Simulation summary

Mg4Nb2O9 in P-3c1 was studied in r²SCAN, where its depth of the self-trapped hole's level equals 2.15 eV and its hole self-trapping energy equals 0.814 eV.
Within r²SCAN, phenacite-type Li2MoO4 is found to have a depth of the self-trapped hole's level of 1.71 eV and a hole self-trapping energy of 0.67 eV.
Within r²SCAN, Ca4 O5 Zn1 in I4, no. 79 is found to have a depth of the self-trapped hole's level of 1.83 eV and a hole self-trapping energy of 0.98 eV.